Computed values

Calculations on the tantalum niobium tungsten oxide Ta₂NbWO₈ (Pmmm) with LDA yield a volume of the conventional unit cell (12 atoms) of 134.8 Å³.

With PET-OMAD-S (machine-learned potential), we obtain for β-CuCNS (R3m) a unit cell volume (hexagonal axes, 12 atoms) of 199.1 Å³.

With r²SCAN, we obtain for the potassium cobalt sulfide KCo₂S₂ (I4/mmm) a unit cell volume of 184.5 Å³, a number of atoms in the cell of 10 and a volume per atom of 18.45 Å³.

Calculations on SrPt2SnGe (P4/nmm) with r²SCAN yield a cell volume V of 212.3 Å³ and a number of formula units Z of 2.

With r²SCAN, we obtain for the Ti-Cu-In compound Ti₂CuIn (I4/mmm) a unit-cell volume of 266.1 Å³, a number of formula units Z of 4 and a volume per atom of 16.63 Å³.

Calculations on P₅Sb₃Sc₁₀Te₂ (Amm2) with MACE-MPA-0 (machine-learned potential) yield a unit cell volume of 892.3 Å³ and a number of formula units Z of 2.

With revTPSS, we obtain for monoclinic Ni₃Ta a unit cell volume (16 atoms) of 189.6 Å³ and a volume per atom of 11.85 Å³.

Calculations on O₂S₂Ti₃Zr (P3m1) with r²SCAN yield a unit-cell volume of 102.8 Å³, a number of atoms in the cell of 8 and a volume per atom of 12.85 Å³.

With r²SCAN, we obtain for the Rh-Ir compound RhIr (P4/mmm) a unit cell volume of 27.90 Å³, a number of atoms in the cell of 2 and a volume per atom of 13.95 Å³.

Calculations on MgSiN2 (R-3m) with r²SCAN yield a unit-cell volume (hexagonal axes, Z = 3) of 100.5 Å³.

Calculations on chalcopyrite CuGaTe2 (I-42d) with PET-OMAD-S (machine-learned potential) yield a unit cell volume of 430.8 Å³, a number of atoms in the cell of 16 and a volume per atom of 26.92 Å³.

With PBE+D3(BJ), we obtain for the titanium chloride TiCl₄ (C2/c) (remark: doubtful) a volume of the unit cell (20 atoms) of 499.2 Å³ and a volume per atom of 24.96 Å³.

With r2SCAN+U, we obtain for BaMnO₆Si₂ (I4/m) a conventional cell volume (Z = 4) of 583.2 Å³ and a volume per atom of 14.58 Å³.

With r2SCAN+U+rVV10, we obtain for the rubidium manganese bromide Rb₄MnBr₆ (R3̄c) a unit cell volume (hexagonal axes, Z = 6) of 2308 Å³ and a volume per atom of 34.97 Å³.

Calculations on NbCoBe (Imma) with GGA-PBEsol yield a conventional cell volume (Z = 4) of 139.4 Å³.

Calculations on O₂₆S₄Te₄Tm₄ (P1̄) with r²SCAN yield a unit cell volume of 556.3 Å³, a number of atoms in the cell of 38 and a volume per atom of 14.64 Å³.

With r2SCAN+rVV10, we obtain for AlHg₆Mg₈RuTe₁₆ (Cm) a cell volume of 2129 Å³, a number of formula units Z of 2 and a volume per atom of 33.27 Å³.

Calculations on Pb₃S₃SeSn (R3m) with r²SCAN yield a volume of the unit cell (hexagonal axes) of 644.2 Å³ and a number of atoms in the cell of 24.

Calculations on the calcium copper rhodium oxide Ca₃CuRhO₆ (C2/c) with r²SCAN yield a cell volume (44 atoms) of 532.0 Å³.

With r²SCAN, we obtain for Ga4P2AsSb (I-42m) a volume of the conventional unit cell of 365.2 Å³, a number of formula units Z of 2 and a volume per atom of 22.83 Å³.

With LDA, we obtain for AlSb (F-43m) a unit cell volume of 230.3 Å³, a number of formula units Z of 4 and a volume per atom of 28.79 Å³.

With rev-vdW-DF2, we obtain for the zirconium tantalum selenide Zr₃TaSe₈ (P3̄m1) a volume of the unit cell of 291.9 Å³ and a number of atoms in the cell of 12.

With GGA-PBEsol, we obtain for the La-Zn-Ga compound LaZnGa₃ (I4mm) a unit cell volume (Z = 2) of 193.2 Å³ and a volume per atom of 19.32 Å³.

With GGA-PBE, we obtain for the lutetium rhodium gold antimonide Lu₂RhAuSb₂ (I4̄2d) a cell volume of 566.6 Å³ and a number of atoms in the cell of 24.

With GGA-PBEsol, we obtain for the magnesium lanthanum phosphide MgLa₂P₂ (P4/mbm) a unit-cell volume of 233.7 Å³ and a number of formula units Z of 2.

Calculations on the potassium vanadium oxide KV₃O₇ (Pmmn) with r²SCAN yield a cell volume V of 319.9 Å³ and a number of formula units Z of 2.

With r²SCAN, we obtain for the barium thallium tantalum oxide Ba₂TlTaO₆ (Fm3̄m) a volume of the conventional unit cell (40 atoms) of 599.3 Å³.

With GGA-PBEsol, we obtain for the Ca-Zn compound CaZn (Cmcm) a unit cell volume (Z = 4) of 201.9 Å³ and a volume per atom of 25.24 Å³.

With r²SCAN, we obtain for Cu2Au5Si (Cmcm) a unit cell volume of 501.8 Å³ and a number of formula units Z of 4.

With r²SCAN, we obtain for the calcium uranium platinum germanide CaUPt₂Ge₂ (Imm2) a unit cell volume (12 atoms) of 239.5 Å³.

With r²SCAN, we obtain for antiperovskite InLa₃O a volume of the unit cell of 131.5 Å³ and a number of atoms in the cell of 5.

Calculations on the yttrium cobalt osmium silicide Y₂CoOs₃Si₄ (C222) with r²SCAN yield a conventional cell volume (Z = 2) of 324.2 Å³.